Compound & Symmetry & Case & Theory & Remark & Result \\
\hline
Sc$_{2}$Ge$_{5}$ (scandium germanide) & C2/m & - & DFT (r2SCAN) & - & mean atomic volume 21 Å³ per atom \\
intermetallic TaAlRu & Pmma & - & r2SCAN+D3(BJ)-ATM & - & formation energy from the elements -0.3 eV per atom \\
Cr(110) on N-ended MoN(11−20) (δ-MoN structure) & - & - & r2SCAN+rVV10 & this method failed its lab check & reversible work per unit area to separate the interface into two free surfaces 3.75 J/m^2; W$_{ad}$ (capped at 2γ_metal) 3.75 J/m^2; contact angle θ 79 deg \\
Ni$_{2}$ZnP$_{2}$ (nickel zinc phosphide) & C2/m & - & DFT (r2SCAN) & - & bulk modulus B$_{0}$ 150 GPa \\
K2Ge2Se3 & C2/m & - & r2SCAN+rVV10 & - & rigidity modulus 8 GPa; Young's modulus (Y) 21 GPa \\
intermetallic Ca$_{4}$SnBi$_{2}$ & C2/m & - & r2SCAN+rVV10 & - & mean Bader basin volume V$_{Bader}$ of Ca 16.6 Å³; mean Bader basin volume V$_{Bader}$ of Sn 51.4 Å³; mean Bader basin volume V$_{Bader}$ of Bi 55.8 Å³ \\
Sr$_{4}$LaTe$_{5}$ (strontium lanthanum telluride) & I4/mmm & - & r2SCAN+rVV10 & - & rigidity modulus 24.7 GPa; Young's modulus (Y) 61.7 GPa; Poisson coefficient 0.25; density ρ 5.19 g/cm3; bulk modulus of elasticity 41.0 GPa; elastic anisotropy index Aᵁ 1.5 \\
Ba$_{2}$PuHfN$_{4}$ (barium plutonium hafnium nitride) & P4mm & - & DFT (r2SCAN) & - & formation energy from the elements -1.4 eV per atom \\
Na$_{2}$CuAuTe$_{2}$ (sodium copper gold telluride) & P$\bar{6}$m2 & - & r2SCAN+rVV10 & - & average Na Bader charge 0.86 e; average Cu Bader charge 0.08 e; average Au Bader charge -0.52 e; average Te Bader charge -0.64 e \\
Sr$_{6}$ScAl(BO$_{3}$)$_{6}$ & R$\bar{3}$ & - & DFT (r2SCAN) & - & Debye sound velocity 4.00 km s⁻¹; maximum sound velocity over all directions 7.45 km s⁻¹; min. single-crystal sound speed (all directions) 3.17 km s⁻¹; characteristic acoustic impedance of the polycrystalline material 26.9 MRayl; minimum lattice thermal conductivity at 300 K (Cahill model) 1.22 W/(m K) \\
intermetallic WPt$_{2}$Cu & P4/mmm & - & WC & doubtful: it includes the strain energy of another functional's geometry & formation energy from the elements -0.3 eV per atom \\
amorphous Sb16Ge9Se75 & - & - & r2SCAN+rVV10 & a learned potential made the glass; this method failed its lab check; its conductivities tend to be low & Allen–Feldman thermal conductivity κ$_{AF}$ at T = 600 K 0.137 W/(m K) \\
intermetallic ScVNi$_{2}$Sn$_{2}$ & Pmn2$_{1}$ & - & DFT (r2SCAN) & - & Sn 5s orbital occupancy per atom 1.4; occupied Sn 5s band center relative to the valence band maximum -7.71 eV; Sn 5p orbital occupancy per atom 3.2; occupied Sn 5p band center relative to the valence band maximum -2.65 eV \\
Sr$_{4}$P$_{2}$O(101) [I4/mmm]/CaMg$_{2}$Sb$_{2}$(10$\bar{1}$1) [P$\bar{3}$m1] interface & - & - & r2SCAN+rVV10 with HSE06 band edges & - & VBM of the film relative to the substrate -1.12 eV; CBM of the film relative to the substrate -0.394 eV \\
GaSb(110) covered by PdGe & - & - & DFT (r2SCAN) & - & areal energy density of the interface 0.53 J/m^2 \\
Sr2Sn & Pnma & - & DFT (r2SCAN) & - & bulk modulus B$_{0}$ 27 GPa \\
amorphous Y$_{2}$O$_{3}$–Al$_{2}$O$_{3}$–HfO$_{2}$ (51.4 mol% Y$_{2}$O$_{3}$, 35.5 mol% Al$_{2}$O$_{3}$, 13.1 mol% HfO$_{2}$) & - & - & DFT (r2SCAN) & a learned potential made the glass & low-frequency dielectric constant 15.001 \\
Sn$_{4}$O(PO$_{4}$)$_{2}$ & P2$_{1}$/c & 119Sn Mössbauer spectrum & DFT (r2SCAN) & - & mean isomer shift δ with respect to CaSnO$_{3}$ or SnO$_{2}$ 3.19 mm/s \\
Hf3ScGe4Sb4 & Pmm2 & - & PET-OMat-S (machine-learned potential) & - & mean atomic volume 21 Å³ per atom \\
EuICl & Pnma & - & r2SCAN+rVV10 & - & magnetization 0.92 T \\
CaS(100) [Fm$\bar{3}$m] on BaHfN$_{2}$(001) [P4/nmm], lattice match 2 & - & - & r2SCAN+rVV10 & - & work per unit area to separate the interface into two free surfaces 0.389 J/m^2; minimum interfacial distance 3.13 angstrom; interface dipole (ID) 0.396 eV \\
intermetallic Sc$_{2}$Zr$_{3}$Zn$_{2}$ & R3m & Au at the Zn position (next to 4 Sc, 3 Zn and 4 Zr), 1 in 8 & DFT-PBEsol & doubtful: the average over energy may be far from the value at the Fermi level itself, and can even change the other way & density of states within about 0.4 eV of the Fermi energy 0.775 states/eV per atom \\
SrCdCr2O8 & I-4m2 & - & DFT-PBEsol & - & formation energy from the elements -2.0 eV per atom \\
NiCoFeF$_{6}$ (nickel cobalt iron fluoride) & P4$_{2}$nm & - & r2SCAN+U & - & average on-site plus induced spin moment μ$_{s}$ per Ni 2 μB; average on-site plus induced spin moment μ$_{s}$ per Co 3 μB; average on-site plus induced spin moment μ$_{s}$ per Fe 4 μB \\
Y$_{2}$Rh$_{2}$PbSi (yttrium rhodium lead silicide) & Imma & - & SCAN+rVV10 & doubtful: it includes the strain energy of another functional's geometry & formation energy referenced to the P4/nmm phases of YRhSi and YRhPb 54.04 meV per atom \\
La$_{3}$P$_{2}$S & P$\bar{3}$m1 & - & r2SCAN+rVV10 & - & ratio of absorption cross-section to particle volume for a small sphere suspended in water at wavelengths of 400 to 700 nm 9.1 μm²/μm³; ratio of absorption cross-section to particle volume for a small sphere suspended in water at wavelengths of 700 to 1350 nm 17 μm²/μm³ \\
K$_{3}$PrTb$_{2}$Se$_{6}$ (potassium praseodymium terbium selenide) & C2/m & - & r2SCAN+rVV10 & 4f levels left out & theoretical VBM–CBM gap 2.2 eV \\
BaSr$_{2}$S$_{3}$ (barium strontium sulfide) & P$\bar{3}$m1 & - & r2SCAN and r2SCAN+rVV10 & - & static dielectric constant 11 \\
NiSiS3 & C2/m & - & DFT (LDA) & doubtful: it includes the strain energy of another functional's geometry & formation energy from the elements -0.6 eV per atom \\
InNbF$_{6}$ (indium niobium fluoride) & R$\bar{3}$m & - & DFT (r2SCAN) & - & absolute value of the nuclear quadrupole coupling constant of niobium 14.7 MHz; highest NQR transition frequency for Nb 2.45 MHz; electric field gradient V$_{zz}$ at F 3.52 ×10²¹ V/m²; quadrupole asymmetry parameter for fluorine 0.45 \\
Rb$_{3}$Ca$_{2}$W$_{2}$O$_{8}$(AsO$_{4}$) & C2/c & temperature: 300 & hybrid DFT (HSE06) & - & maximum directional lattice thermal conductivity κ$_{lat}$ at T = 300 K (BTE with HSE06 force constants) 1.08 W/(m K); mean phonon thermal conductivity κ$_{ph}$ at 300 K for isotopically pure material (Boltzmann transport, HSE06) 0.87 W/(m K); Γ$_{4ph}$/Γ$_{total}$ of heat-carrying modes (300 K, BTE, HSE06) 25.8 %; Λ at κ$_{cum}$/κ$_{L}$ = 0.5 (HSE06 phonon BTE, 300 K) 8.3 nm; phonon thermal conductivity along a at 300 K from the BTE with HSE06 force constants 0.94 W/(m K); HSE06 phonon thermal conductivity in the b direction at 300 K from Boltzmann transport theory 0.68 W/(m K) \\
K$_{2}$AlGaTe$_{4}$ (potassium aluminum gallium telluride) & I$\bar{4}$2m & - & hybrid DFT (HSE06) & - & wavenumber of the lowest-lying optical phonon at the Brillouin zone centre (negative if imaginary) 58.77 cm-1 \\